CoMnCr2Se6 (R3) by r²SCAN => distance between the nearest cobalt and selenium atoms 2.43 Å, distance between the nearest chromium and selenium atoms 2.51 Å, distance between the nearest manganese and selenium atoms 2.52 Å